| Formula | Space group | Theory | Volume of the conventional unit cell [Å³] | Number of formula units Z |
|---|---|---|---|---|
| Ag2CuAl | P3m1 | rev-vdW-DF2 | 62.10 | 1 |